Calculated properties

Sc₂RuSn [P4/mmm, #123], 99Ru Mössbauer spectrum; r2SCAN; Ru isomer shift relative to Ru metal: 0.01 mm/s; eQV_zz(Ru): 0.87 mm/s; electric field gradient (EFG) V_zz at ruthenium nuclei: 11.3 ×10²¹ V/m²; η of the EFG at Ru: 0.00
TlHg₂Cl₄ [P1, #1]; r2SCAN+rVV10; E above hull: 64 meV/atom; cohesive energy E_c: 2.18 eV/atom; theoretical density: 6.11 g cm⁻³; E_form (SOC): -0.846 eV/atom
La₃GeN [C2/m, #12], Hᵢ⁰ center, 30-atom host supercell, chemical potentials taken from the elemental phases; r2SCAN; formation enthalpy: -0.24 eV
Ru₂WO₆ [P4̄2₁m, #113], double counting: fixed, bands: pbesol, kelvin: 600; PBEsol+DMFT at 600 K with a fixed double counting, paramagnetic; charge gap of the paramagnetic DMFT solution: 0.0 eV; m*/m_DFT from DMFT: 1.80; DMFT-calculated electronic heat capacity coefficient per f.u.: 21.2 mJ/(mol K²); largest long-lived local moment of the paramagnet along a single axis from dynamical mean-field theory: 0.70 Bohr magnetons; largest DMFT instantaneous local moment m_inst along the spin quantisation axis: 1.52 Bohr magnetons
Zr3HfSe2Te6 [P2/m], -2.4% biaxial strain in the (010) plane; rev-vdW-DF2; volume: 27.7 Å³/atom
RuRh₄Pt₄ [I4/mmm, #139]; r2SCAN; Ru-4d N(E_F) per eV per Ru atom: 1.76; Rh-4d N(E_F) per eV per Rh atom: 1.59; Pt-5d N(E_F) per eV per Pt atom: 0.96
Ba3Sr3Bi2N2 [P63/mmc]; r2SCAN+rVV10; Pugh's ratio B/G: 1.24; longitudinal wave speed c_L: 3.67 km s⁻¹; transverse elastic wave velocity v_t: 2.28 km s⁻¹; average sound velocity: 2.52 km s⁻¹; Debye characteristic temperature: 239 K; minimum lattice thermal conductivity: 0.47 W/m-K
Ca₃Zr₂O₇ [Cmcm, #63]; r2SCAN; E(VB) − E(VB−1): 0.01 eV
Tl₆SeSF₂ [P1, #1]; r2SCAN+rVV10; electric field gradient (EFG) V_zz at selenium nuclei: -7.94 ×10²¹ V/m²; η of the EFG at Se: 0.04; electric field gradient (EFG) V_zz at sulfur nuclei: 1.80 ×10²¹ V/m²; η of the EFG at S: 0.67; magnitude of the S quadrupole coupling constant: 3.02 MHz; highest NQR transition frequency for S: 1.62 MHz
CaMg₅Pd₆ [P2/m, #10]; r2SCAN; ε_1 at 633 nm: -8.8; imaginary permittivity ε″ at 633 nm: 10
MgBe₃S₄ [Pmn2₁, #31]; r2SCAN; clamped-ion permittivity ε_∞ computed with the r2SCAN functional: 4.65
Na₂Pb(BO₃)₂ [R3̄, #148]; r2SCAN; average atomic basin volume of sodium from Bader analysis: 8.1 Å³; average atomic basin volume of lead from Bader analysis: 13.6 Å³; average atomic basin volume of boron from Bader analysis: 1.6 Å³; average atomic basin volume of oxygen from Bader analysis: 15.3 Å³
ordered W₀.₂₅Mo₀.₇₅S₂ [P6̄m2, #187]; r2SCAN; refractive index n_⊥ for polarisation normal to c: 3.785; n (E ∥ c): 2.385
Y₃RuPd₂ [P4/mmm, #123]; r2SCAN; reflectance (λ = 450 nm): 42 %; reflectance (λ = 550 nm): 51 %; reflectance (λ = 633 nm): 58 %; reflectance (λ = 650 nm): 59 %
ordered InSb₀.₅P₀.₅ [I4̄2d, #122], evaluated at temperature T = 600 K; r2SCAN+rVV10; upper cut-off frequency enclosing 50% of the integrated spectral thermal conductivity κ(ω): 29 cm⁻¹; upper cut-off frequency enclosing 90% of the integrated spectral thermal conductivity κ(ω): 83 cm⁻¹
GeSi₂As [P3̄m1, #164]; r2SCAN+D4; formation energy with respect to competing phases: 49 meV/atom
RbPdScCl₆ [P312, #149]; r2SCAN+rVV10; N_V (300 K): 8.2e+20 per cm³; energy separation to the next valence band of the same spin: 0.00 eV; absolute energy difference between the majority- and minority-spin VBMs: 0.74 eV
HfMoS₃Te [P3m1, #156]; mBEEF; electronic DOS in a window of about ±0.2 eV centered on the Fermi energy: 0.323 states/eV per atom
Sc6Rh5Au [Cmmm]; r2SCAN; λ at the reflectance dip: 430 nm; dip reflectance: 29 %
CsKS [F-43m]; PBEsol; modulus of rigidity (Hill average): 5.59 GPa; E_VRH: 15.16 GPa; elastic stiffness constant C11: 30.39 GPa; elastic stiffness constant C12: 11.06 GPa; elastic stiffness constant C44: 3.81 GPa
monoclinic HfO₂ [P2₁/c, #14], nearest-neighbor La_Hf–S_O pair; r2SCAN (remark: a level of La_Hf–S_O may be missing); binding energy of the complex for La_Hf⁻ + S_O²⁺ → (La_Hf-S_O)⁺ (energy released on pairing): 0.99 eV; binding energy of the complex for La_Hf⁻ + S_O⁰ → (La_Hf-S_O)⁻ (energy released on pairing): 0.42 eV
C₂₀H₁₄CdN₁₆S₂ [P1̄, #2]; r2SCAN+rVV10; m_e*: 3.70 m_0
Ti₆ZnTe₂ [P6̄2m, #189]; r2SCAN; volume-normalized absorption cross section of a small nanosphere in water (400–700 nm): 15 μm²/μm³; volume-normalized absorption cross section of a small nanosphere in water (700–1350 nm): 4.8 μm²/μm³
MoCr₂ [Cmcm, #63]; r2SCAN; ρλ product along the least favorable axis: 28.9 ×10⁻¹⁶ Ω m²